gamma-CuTi-type TiAg | r²SCAN+D3(BJ)-ATM (remark: doubtful) | electronic density of states near the Fermi level (within about 0.2 eV): 0.495 states/eV per atom | ⟨v$_F$⟩: 2.732 10⁵ m/s
Sr$_2$RuAlO$_6$ (Fm$\bar{3}$m) | HSE (remark: not the ground state; without LO-TO splitting) | highest phonon wavenumber at q = 0 (without LO–TO splitting): 841 cm^-1
C14H10N2 (P21/c) | r²SCAN+rVV10 | mean C Bader volume: 10.3 Å^3 | mean H Bader volume: 5.7 Å^3 | mean N Bader volume: 14.2 Å^3
Li2AuIn (F-43m) | r²SCAN + spin-orbit coupling (remark: The undoped crystal's own electrons and holes change the coefficient by 10 μV/K or more up to 10²⁰ per cm³ at 300 K, up to 10²¹ at 600 K and up to 10²¹ at 900 K, and the second set's often at heavier doping and lower temperature too. Those values, of which some even have their sign reversed, hang on the overlap, and on giving electrons and holes the same relaxation time. r2SCAN can close a real gap. HSE06 gives these bands no gap) | intrinsic conductivity per unit relaxation time (σ/τ) at T = 300 K: 1100 ×10¹⁸ per Ω m s | intrinsic conductivity per unit relaxation time (σ/τ) at T = 600 K: 1100 ×10¹⁸ per Ω m s | intrinsic conductivity per unit relaxation time (σ/τ) at T = 900 K: 1100 ×10¹⁸ per Ω m s
Hf$_6$CuSb$_2$ (P$\bar{6}$2m) | r²SCAN | elastic tensor component C$_{11}$: 230 GPa | elastic tensor component C$_{12}$: 84.4 GPa | elastic tensor component C$_{13}$: 94.7 GPa | elastic tensor component C$_{33}$: 168 GPa | elastic tensor component C$_{44}$: 86.7 GPa
Mg$_7$Al$_{22}$O$_{40}$ (Cm) | HSE | theoretical minimum direct band gap: 4.75 eV | calculated density: 3.61 g/cm³ | energy relative to competing phases: 31 meV atom⁻¹
Ti7Mo6 (R-3m), +1.5% biaxial strain in the (0001) plane | MS2 | electronic density of states near the Fermi level (within about 0.4 eV): 1.118 states/eV per atom
TaTiSi (P4/mbm), superlattice, 1/1 stacking | r²SCAN+SOC | E$_f$: -0.70 eV atom⁻¹
TlInSnBr6 (P312) | r²SCAN+rVV10 | thallium electric field gradient (V$_{zz}$): -0.55 ×10²¹ V/m² | Tl-site field-gradient asymmetry parameter: 0.00 | indium electric field gradient (V$_{zz}$): -0.48 ×10²¹ V/m² | In-site field-gradient asymmetry parameter: 0.00 | unsigned quadrupole coupling constant (QCC) of In: 9.05 MHz | max. NQR freq. (In): 1.51 MHz
K$_2$EuF$_6$ (Immm), at a temperature of 300 K | r²SCAN | median MFP of heat-carrying phonons: 14 nm | median group velocity of heat-carrying phonons: 2.2 km s⁻¹ | κ-weighted median phonon relaxation time: 5.4 ps
ZrAuGa (P-6m2) | r²SCAN | ω$_p$: 2.3 eV | rms Fermi velocity √⟨v_F²⟩: 0.30 ×10⁶ m/s | density of states at the Fermi level for both spins: 0.39 per eV per atom | electron-phonon coupling parameter λ$_{ep}$: 0.32 | transport e-ph coupling strength (λ$_{tr}$): 0.29 | phonon energy at 50% of the integrated transport EPC strength λ$_{tr}$: 12 meV
Mn2SbAs (P-6m2) | r²SCAN | shear modulus G: 33.8 GPa | modulus of elasticity: 84.8 GPa | ν: 0.25 | calculated density: 6.49 g/cm³ | bulk modulus B: 56.1 GPa | universal anisotropy factor A$_U$: 0.45
ScCoSi$_2$ (Cmcm) | r²SCAN | nearest-neighbour Co–Si distance: 2.32 Å | nearest-neighbour Sc–Co distance: 2.58 Å
La$_4$Cu (I4/m) | GGA-PBEsol | volume per atom: 29.6 Å³ per atom
AgTaS$_3$ (Cmcm) | HSE06 + spin-orbit coupling | minimum electron effective mass m*$_e$,min over all directions: 0.39 mₑ | electron effective mass along the heaviest direction: 0.58 mₑ | electron density-of-states effective mass: 0.48 mₑ | N$_c$ at 300 K: 8.3e+18 cm⁻³ | effective mass (holes): 0.44 mₑ | effective mass of holes m$_h$ along the lowest-mass direction: 0.21 mₑ
aluminum sulfide (Cc), at a temperature of 600 K | r²SCAN | phonon frequency below which 50% of the heat is carried for a grain size of 100 nm: 73 cm^-1 | phonon frequency below which 90% of the heat is carried for a grain size of 100 nm: 177 cm^-1
AlO(NO$_3$) (Pca2$_1$) | r²SCAN+rVV10 | theoretical minimum direct band gap: 4.55 eV
ordered Mg$_{0.5}$Cd$_{0.5}$O (I$\bar{4}$2d) | r²SCAN | electron band mass: 0.29 mₑ
rock-salt calcium selenide | LAK | elastic stiffness c33: 115 GPa | elastic stiffness c44: 31.0 GPa | elastic stiffness c66: 31.0 GPa
Zr7Pd3 (P63mc) | r²SCAN | E$_f$: -0.39 eV atom⁻¹
LuCoC$_2$ (P4/nmm) | r²SCAN | E$_f$: -0.38 eV atom⁻¹
BaSi7P10 (P1), S on P's site, site 1a at 0.54 0.17 0.91 | HSE | (+/0) donor level above the valence band: 1.35 eV | (+/0) donor level below the conduction band: 0.03 eV
Nb$_5$WCo$_4$ (P4/mmm), +0.75% axial strain in the [001] direction | HISS | electronic density of states near the Fermi level (within about 0.2 eV): 0.578 states/eV per atom
cubic ruthenium tetroxide | r²SCAN+rVV10 | mean Ru Bader volume: 11.0 Å^3 | mean O Bader volume: 15.2 Å^3
orthorhombic NiGe (Pnma), neutral Ni vacancy, Ni-rich | r²SCAN | formation energy of the unrelaxed defect: 1.49 eV | ΔM$_{tot}$: 0.0 μ_B
Cu$_2$ZnGeSe$_2$S$_2$ (Pmn2$_1$) | GW (G0W0@r²SCAN) | quasiparticle weight at the valence band maximum: 0.70 | QP weight at the CBM: 0.76
ordered Sn$_{0.2}$Ge$_{0.8}$ (R3m), uniaxially strained by +1.6% along [0001], zero transverse strain | PET-OMat-S (machine-learned potential) | lowest optical phonon frequency at Γ (imaginary shown as negative): 35.45 cm^-1
IrZn4Ga (C2/c) | r²SCAN | absorptive part of the interband relative permittivity at 3 eV: 21 | absorptive part of the interband relative permittivity at 5 eV: 11
RaAgF$_6$ (R$\bar{3}$m) | r²SCAN | theoretical E$_g$^SOC: 0.00 eV
paratellurite (tellurium dioxide), nitrogen at the oxygen position (N$_{O}$), defect formation energy minimized over growth conditions | r²SCAN with HSE06 band edges | formation energy at the VBM for charge state +3: 0.01 eV | formation energy at the VBM for charge state +2: 1.05 eV | formation energy at the VBM for charge state 0: 3.84 eV | formation energy at the VBM for charge state -1: 5.09 eV
Sc$_2$MgZr (P4mm) | r²SCAN | plasma energy: 1.95 eV | rms electron group velocity at E$_F$: 2.74 ×10⁵ m/s | electrical resistivity times electron MFP: 38.1 ×10⁻¹⁶ Ω m² | minimum unscreened plasma frequency: 0.36 eV | largest intraband plasma frequency: 2.38 eV | ρλ product along the best axis: 25.7 ×10⁻¹⁶ Ω m²
BiAlF$_6$ (R$\bar{3}$), valence-band holes | r²SCAN + spin-orbit coupling (remark: The holes are so heavy that they may hop rather than move in bands, which the calculation assumes) | thermopower at 600 K for a doping level of 1e+18 cm⁻³: 816 μV/K | thermopower at 600 K for a doping level of 1e+19 cm⁻³: 618 μV/K | thermopower at 600 K for a doping level of 1e+20 cm⁻³: 419 μV/K | thermopower at 600 K for a doping level of 1e+21 cm⁻³: 220 μV/K